DFT results

LuAu3 in I4/mmm / PBEsol with the coupling to phonons / Sommerfeld coefficient γ 4.87 mJ/(mol K²)
L12 LiAu<sub>3</sub> / PBEsol with the coupling to phonons / Sommerfeld coefficient γ 4.03 mJ/(mol K²)
Li<sub>3</sub>Al in Fm-3m / PBEsol with the coupling to phonons / Sommerfeld coefficient γ 5.87 mJ/(mol K²)
LiSn<sub>3</sub> in Pm-3m / PBEsol with the coupling to phonons / Sommerfeld coefficient γ 9.23 mJ/(mol K²)
HfTaNb4 in P2/m / PBEsol with the coupling to phonons / Sommerfeld coefficient γ 40.44 mJ/(mol K²)
Th<sub>2</sub>Tl in I4/mcm / PBEsol with the coupling to phonons / Sommerfeld coefficient γ 8.85 mJ/(mol K²)
Ra<sub>3</sub>Mg<sub>2</sub>Hg in P4/mmm / PBEsol with the coupling to phonons / Sommerfeld coefficient γ 12.63 mJ/(mol K²)
Rh<sub>4</sub>Cd<sub>3</sub>Sn in Im-3m / PBEsol with the coupling to phonons / Sommerfeld coefficient γ 8.48 mJ/(mol K²)
ThAuSi in P-6m2 / PBEsol with the coupling to phonons / Sommerfeld coefficient γ 16.75 mJ/(mol K²)
Sc<sub>2</sub>BeZn in Fm-3m / PBEsol with the coupling to phonons / Sommerfeld coefficient γ 11.73 mJ/(mol K²)
ScNbRu<sub>2</sub> in Fm-3m / PBEsol with the coupling to phonons / Sommerfeld coefficient γ 1.27 mJ/(mol K²)
LaIr<sub>2</sub>Ge<sub>2</sub> in I4/mmm / PBEsol with the coupling to phonons / Sommerfeld coefficient γ 5.00 mJ/(mol K²)
Pt<sub>2</sub>CdBi in P-6m2 / PBEsol with the coupling to phonons / Sommerfeld coefficient γ 5.39 mJ/(mol K²)
CaRhSi2 in Cmcm / PBEsol with the coupling to phonons / Sommerfeld coefficient γ 7.21 mJ/(mol K²)
Sr<sub>3</sub>Al<sub>2</sub>Ge<sub>2</sub> in Immm / PBEsol with the coupling to phonons / Sommerfeld coefficient γ 5.75 mJ/(mol K²)
PbThTe in P4/nmm / PBEsol with the coupling to phonons / Sommerfeld coefficient γ 2.27 mJ/(mol K²)
C15 ZrW<sub>2</sub> / PBEsol with the coupling to phonons / Sommerfeld coefficient γ 3.76 mJ/(mol K²)
tetragonal Lu2AuN2 in I4/mmm / PBEsol with the coupling to phonons / Sommerfeld coefficient γ 2.90 mJ/(mol K²)
LaPd in Cmcm / PBEsol with the coupling to phonons / Sommerfeld coefficient γ 4.64 mJ/(mol K²)
ThBeGa2B in I4mm / PBEsol with the coupling to phonons / Sommerfeld coefficient γ 5.98 mJ/(mol K²)
CaGa<sub>2</sub>Al<sub>2</sub> in I4/mmm / PBEsol with the coupling to phonons / Sommerfeld coefficient γ 6.08 mJ/(mol K²)
BaAg2Zn in R-3m / PBEsol with the coupling to phonons / Sommerfeld coefficient γ 6.89 mJ/(mol K²)
A15 Mo<sub>3</sub>Sn in Pm-3n / PBEsol with the coupling to phonons / Sommerfeld coefficient γ 7.91 mJ/(mol K²)
La2ThIn in P4/mmm / PBEsol with the coupling to phonons / Sommerfeld coefficient γ 33.57 mJ/(mol K²)
LiBeB in P2<sub>1</sub>/m / PBEsol with the coupling to phonons / Sommerfeld coefficient γ 0.95 mJ/(mol K²)
Pt<sub>5</sub>AlP in P4/mmm / PBEsol with the coupling to phonons / Sommerfeld coefficient γ 2.55 mJ/(mol K²)
Ti<sub>2</sub>TaAu in P4/mmm / PBEsol with the coupling to phonons / Sommerfeld coefficient γ 14.22 mJ/(mol K²)
Th<sub>4</sub>C<sub>3</sub>P in Pm-3m / PBEsol with the coupling to phonons / Sommerfeld coefficient γ 15.45 mJ/(mol K²)
MgRh<sub>2</sub>Tl in Fm-3m / PBEsol with the coupling to phonons / Sommerfeld coefficient γ 3.91 mJ/(mol K²)
ThAu<sub>2</sub>Al<sub>2</sub> in P4/nmm / PBEsol with the coupling to phonons / Sommerfeld coefficient γ 6.32 mJ/(mol K²)
KTl<sub>2</sub> in Imma / PBEsol with the coupling to phonons / Sommerfeld coefficient γ 10.34 mJ/(mol K²)
SrCuGe<sub>3</sub> in I4mm / PBEsol with the coupling to phonons / Sommerfeld coefficient γ 4.02 mJ/(mol K²)